DFT results

[r²SCAN+rVV10] yttrium phosphide (P-6m2, no. 187): formation energy from the elements = -1.5 eV/atom [observed: YP (NaCl type, Fm-3m): formation enthalpy = -73.7 kcal/mol]